First-principles data

Within r2SCAN, CuMgO4V (space group Cmcm) is found to have a highest polar LO phonon frequency of 903 cm-1. Within r2SCAN+U and HSE06, BaNi4O8 (space group R-3m) is found to have a highest polar LO phonon frequency of 670 cm-1.